Calculated properties

Formula & Symmetry & Functional & Result \\
\hline
Os$_2$CoMo & Cmcm & DFT (r2SCAN) & unit cell volume 213.9 Å³; number of atoms in the cell 16 \\
Lu$_{4}$PdGa$_{12}$ & Im$\bar{3}$m, #229 & DFT (r2SCAN) & unit cell volume (Z = 2) 604.9 Å³ \\
Li$_{2}$Cu$_{2}$ScTe$_{4}$ & P$\bar{3}$m1, #164 & optB86b-vdW & unit cell volume 206.6 Å³; number of formula units Z 1 \\
Mg4ZrSnSi2N8 & P1 & DFT (PBEsol) & unit cell volume (Z = 1) 196.3 Å³; volume per atom 12.27 Å³ \\